DFT results

## Zn3MoN4 in I-42m
HSE results
calculated Eg: 2.88 eV

## Mg7Br12 in R-3
r²SCAN+rVV10 results
ΔHf: -1.49 eV per atom

## CuSbF6 in Fm-3m, conduction-band electrons
HSE06 with spin–orbit coupling results
Seebeck coefficient at 300 K and a carrier concentration of 1e+18 cm⁻³: -417 μV/K
Seebeck coefficient at 300 K and a carrier concentration of 1e+19 cm⁻³: -226 μV/K
Seebeck coefficient at 300 K and a carrier concentration of 1e+20 cm⁻³: -74 μV/K

## La2O3 (0001) [P-3m1]/GaP (111)B [F-43m] junction
r²SCAN+rVV10 results
ideal work of separation (W_sep): 0.95 J m-2
closest atomic contact across the interface: 1.83 Å
interfacial dipole shift: -0.98 eV

## ordered Zn2Sn0.5Ge0.5O4 in F-43m
LDA results
calculated minimum direct band gap: 1.010 eV

## Fe4CoAl (101) in P4/mmm, film thickness 10.7 Å
r²SCAN results
calculated Eg: 0.00 eV

## Rb2MoI2Br4 in C2/m
r²SCAN+U+rVV10 results
shortest Mo–Br bond length: 2.54 Å
shortest Mo–I bond length: 2.81 Å
shortest Rb–I bond length: 3.68 Å

## Ag3NSeO3 in R3c, Ag vacancy
r²SCAN with HSE06 band edges results
(+/0) defect level above the top of the valence band: 0.47 eV
(+/0) defect level below the bottom of the conduction band: 1.39 eV